TlCl (Fm-3m): theory against experiment

Density: calculated: DFT-HSE06 5.767 g/cm³; DFT-PBE 5.731 g/cm³; DFT-r2SCAN 5.98 g/cm³; r²SCANh 5.95 g/cm³ | expt.: 6.37 g/cm³ (NaCl structure)